DFT results

Q: What does HSE06 hybrid DFT give for the rubidium sodium magnesium oxide RbNaMgO$_2$ (C2/c, #15)?
A: The calculated minimum direct band gap is 4.261 eV.